Simulation summary

alpha-quartz SiO2 (space group No. 154), C substitutional on O complexed with a N substitutional on O; r2SCAN meta-GGA (remark: C_O–N_O(-1) has rearranged away from the named sites; C_O–N_O(-1) may not be converged); metastable double acceptor level (-2/-1) above E_v: 5.81 eV
alpha-Al2O3 (space group R-3c), vacancy of O next to interstitial H; HSE06 hybrid DFT; metastable triple acceptor level (-3/-2) above E_v: 7.81 eV; metastable triple acceptor level (-3/-2) below E_c: 0.30 eV